Calculated properties

r2SCAN meta-GGA gives an O_i-O_i pair in HZO [Pc] (an ordered alloy) (remark: the host may rearrange around O_i(+2)) an E_b (O_i^× + O_i^•• ⇌ (O_i-O_i)^••, isolated defects minus complex) of 0.35 eV.